Computed values

| Crystal | Space group | Method | Result |
|---|---|---|---|
| Sr$_2$Pt$_8$P | #38 | r2SCAN, harmonic | r²SCAN-calculated S$_{vib}$ at 298 K 438 J/(mol K); maximum Γ-point phonon frequency ω$_{max}$ (r²SCAN, no non-analytic term correction) 442 1/cm; largest-magnitude imaginary frequency in the r2SCAN phonon spectrum (shown as negative, 0 if none) 0 1/cm; lowest Γ-point optical phonon frequency (r2SCAN, negative if imaginary) 53 1/cm; avg. phonon freq. (DFT, r2SCAN) 136 1/cm; zero-point energy E$_{ZP}$ from r2SCAN phonons 25.2 meV per atom |
| ScInN2 | Pna21 | r2SCAN, harmonic | r²SCAN-calculated S$_{vib}$ at 298 K 78.8 J/(mol K); maximum Γ-point phonon frequency ω$_{max}$ (r²SCAN, no non-analytic term correction) 617 1/cm; largest-magnitude imaginary frequency in the r2SCAN phonon spectrum (shown as negative, 0 if none) 0 1/cm; lowest Γ-point optical phonon frequency (r2SCAN, negative if imaginary) 97 1/cm; avg. phonon freq. (DFT, r2SCAN) 357 1/cm; zero-point energy E$_{ZP}$ from r2SCAN phonons 66.3 meV per atom |
| SnGe | #216 | r2SCAN, harmonic | r²SCAN-calculated S$_{vib}$ at 298 K 74.6 J/(mol K); maximum Γ-point phonon frequency ω$_{max}$ (r²SCAN, no non-analytic term correction) 236 1/cm; largest-magnitude imaginary frequency in the r2SCAN phonon spectrum (shown as negative, 0 if none) 0 1/cm; lowest Γ-point optical phonon frequency (r2SCAN, negative if imaginary) 236 1/cm; avg. phonon freq. (DFT, r2SCAN) 152 1/cm; zero-point energy E$_{ZP}$ from r2SCAN phonons 28.2 meV per atom |
| Sc5HfC4 | C2/m | r2SCAN, harmonic | r²SCAN-calculated S$_{vib}$ at 298 K 195 J/(mol K); maximum Γ-point phonon frequency ω$_{max}$ (r²SCAN, no non-analytic term correction) 611 1/cm; largest-magnitude imaginary frequency in the r2SCAN phonon spectrum (shown as negative, 0 if none) 0 1/cm; lowest Γ-point optical phonon frequency (r2SCAN, negative if imaginary) 144 1/cm; avg. phonon freq. (DFT, r2SCAN) 325 1/cm; zero-point energy E$_{ZP}$ from r2SCAN phonons 60.5 meV per atom |
| Sr$_2$La$_2$O$_5$ | #64 | r2SCAN, harmonic | r²SCAN-calculated S$_{vib}$ at 298 K 249.3 J/(mol K); maximum Γ-point phonon frequency ω$_{max}$ (r²SCAN, no non-analytic term correction) 516 1/cm; largest-magnitude imaginary frequency in the r2SCAN phonon spectrum (shown as negative, 0 if none) 0 1/cm; lowest Γ-point optical phonon frequency (r2SCAN, negative if imaginary) 61 1/cm; avg. phonon freq. (DFT, r2SCAN) 233 1/cm; zero-point energy E$_{ZP}$ from r2SCAN phonons 43.4 meV per atom |
| cubic perovskite RbPaO$_3$ | - | r2SCAN, harmonic | r²SCAN-calculated S$_{vib}$ at 298 K 141.0 J/(mol K); maximum Γ-point phonon frequency ω$_{max}$ (r²SCAN, no non-analytic term correction) 401 1/cm; largest-magnitude imaginary frequency in the r2SCAN phonon spectrum (shown as negative, 0 if none) 0 1/cm; lowest Γ-point optical phonon wavenumber from r2SCAN (negative values denote imaginary modes) 107 1/cm; avg. phonon freq. (DFT, r2SCAN) 238 1/cm; zero-point energy E$_{ZP}$ from r2SCAN phonons 44.2 meV per atom |
| Sr$_2$Hf$_7$O$_{16}$ | #148 | r2SCAN, harmonic | r²SCAN-calculated S$_{vib}$ at 298 K 508 J/(mol K); maximum Γ-point phonon frequency ω$_{max}$ (r²SCAN, no non-analytic term correction) 788 1/cm; largest-magnitude imaginary frequency in the r2SCAN phonon spectrum (shown as negative, 0 if none) 0 1/cm; lowest Γ-point optical phonon frequency (r2SCAN, negative if imaginary) 97 1/cm; avg. phonon freq. (DFT, r2SCAN) 345 1/cm; zero-point energy E$_{ZP}$ from r2SCAN phonons 64.2 meV per atom |
| Cu$_2$CoO$_3$ | #59 | harmonic phonons (r2SCAN, with PBEsol+U's Born charges) | r²SCAN-calculated S$_{vib}$ at 298 K 132.6 J/(mol K); harmonic heat capacity at 298 K by r2SCAN 123.0 J/(mol K); maximum Γ-point phonon frequency ω$_{max}$ (r²SCAN, no non-analytic term correction) 555 1/cm; largest-magnitude imaginary frequency in the r2SCAN phonon spectrum (shown as negative, 0 if none) 0 1/cm; lowest Γ-point optical phonon frequency (r2SCAN, negative if imaginary) 82 1/cm; avg. phonon freq. (DFT, r2SCAN) 300 1/cm |